r2SCAN+U shifted to the HSE06 gap run on RbMn4(PO4)3 (Pnnm) finished: refractive index at 589 nm for light polarized along a = 1.67, refractive index at 589 nm for light polarized along b = 1.66, index of refraction for c-polarized light (589 nm) = 1.67
HSE06 run on alpha-V2O5 (Pmmn), uniaxially strained by +1.5% along [010] (remark: doubtful: it relaxed to a cell whose proportions differ from the given one's by over 8%) finished: wavenumber of the lowest-lying optical phonon at the Brillouin zone centre (negative if imaginary) = 59.39 cm⁻¹
r2SCAN+rVV10 run on Bi12Hf9Te16 (P-3) finished: compression modulus = 31 GPa
r2SCAN run on Ti6VTe2 (P-62m) finished: 11 component of the elastic stiffness tensor in Voigt notation = 180 GPa, 12 component of the elastic stiffness tensor in Voigt notation = 110 GPa, 13 component of the elastic stiffness tensor in Voigt notation = 76.4 GPa, 33 component of the elastic stiffness tensor in Voigt notation = 152 GPa, 44 component of the elastic stiffness tensor in Voigt notation = 67.6 GPa
r2SCAN run on V3Mn3Si2 (R32) finished: μ0M = 0.31 T, spin polarisation at the Fermi level = 26 %
r2SCAN+rVV10 run on Pnnm CuSe2(101) on Fd-3m Ge(100) finished: closest atomic contact across the interface = 2.42 Å, interface dipole potential step ΔV = 0.97 eV
r2SCAN run on (0001) Ba2Mg(BO3)2 surface (R-3m), top layer Ba, then BO3, from the bulk band edges finished: E_vac − E_CBM = -1.99 eV
HSE03 run on MnVFeSi (F-43m), 1/1 SL (remark: not the ground state; doubtful) finished: density of states within about 0.4 eV of the Fermi energy = 0.526 states/eV per atom, spin polarization around the Fermi energy = -38.68 %, highest spin magnetic moment among all atomic sites = 3.573 Bohr magnetons